InAl5As5Sb (Cm), on the lattice of InAl5P5Sb by r2SCAN → hole mass (harmonic mean over directions) 0.266 m_e
Sr$_4$MgS$_5$ (I4/mmm, No. 139) by TASK → hole mass (harmonic mean over directions) 0.810 m_e
SrAg$_2$SiSTe$_3$ (Cm, No. 8) by BEEF-vdW → hole mass (harmonic mean over directions) 0.608 m_e
MgHg$_2$ZnTe$_4$ (P$\bar{4}$m2, No. 115) by MGGAC → hole mass (harmonic mean over directions) 0.284 m_e